First-principles data

Q: What does GGA-PBEsol give for LiBiOSe in P4/nmm?
A: The unit cell volume is 139.2 Å³ and the number of atoms in the cell is 8.

Q: What does r²SCAN give for NiAgAu$_2$In$_2$ in P3m1?
A: The unit cell volume is 106.8 Å³, the number of atoms in the cell is 6 and the volume per atom is 17.79 Å³.

Task: estimate the GGA-PBEsol result for Cd$_2$MnTe$_3$ in P6$_3$mc (remark: not the ground state).
Answer: unit cell volume (Z = 2) 394.1 Å³ and volume per atom 32.84 Å³

Task: estimate the EAM (force field) result for Ni$_3$PdAl$_4$Pb$_4$ in P$\bar{4}$3m.
Answer: unit cell volume 267.3 Å³ and number of atoms in the cell 12

Task: estimate the r²SCAN result for Na$_2$YInI$_6$ in R3.
Answer: unit cell volume (hexagonal axes, 30 atoms) 1242 Å³

Task: estimate the GGA-PBEsol result for RbLiS in P4/nmm.
Answer: unit cell volume (6 atoms) 137.2 Å³

Q: What does r²SCAN give for Cu$_3$SnSeS$_3$ in Cm?
A: The unit cell volume (Z = 2) is 319.0 Å³.

Task: estimate the r²SCAN result for ThSn in Fm$\bar{3}$m.
Answer: unit cell volume (Z = 4) 265.0 Å³ and volume per atom 33.12 Å³